We ran isotropic Eliashberg theory in r2SCAN on Cu5Ge (R32) and found that its superconducting transition temperature from isotropic Eliashberg theory is 0.0 K.